YFe2B2 (space group P-1) | r2SCAN | volume of the unit cell (10 atoms) 124.4 Å³ | volume per atom 12.44 Å³
Ge3Si (space group Pmma) | PET-MAD-S 1.6 (machine-learned potential) | unit-cell volume (8 atoms) 176.9 Å³
α-BiFeO3 | PBEsol | unit cell volume (hexagonal axes) 363.5 Å³ | number of atoms in the cell 30
AlRhO3 (space group R3c) | r2SCAN | unit cell volume (hexagonal axes) 286.8 Å³ | number of atoms in the cell 30
TiAl2Si (space group I4/mmm) | r2SCAN | unit cell volume (8 atoms) 118.6 Å³
CsSmS2 (space group R-3m) | r²SCAN+rVV10 | unit cell volume (hexagonal axes, 12 atoms) 359.2 Å³
LaPdGa (space group P-6m2) | PBEsol | cell volume V 66.35 Å³ | number of formula units Z 1
Au3TaSe4 (space group P-43m) | r²SCAN+rVV10 | cell volume V 217.6 Å³ | number of formula units Z 1 | volume per atom 27.20 Å³
NaAgC2 (space group P4/mmm) | PBEsol | unit cell volume 72.71 Å³ | number of formula units Z 1
Zr2Cu2GeSiSb2 (space group P-4m2) | r²SCAN+SOC | cell volume 148.3 Å³ | number of formula units Z 1
ZnTaN2 (space group P3m1) | r2SCAN | unit cell volume 45.28 Å³ | number of atoms in the cell 4
PdSe2 (space group C2/m) | PBEsol | cell volume V 115.2 Å³ | number of atoms in the cell 6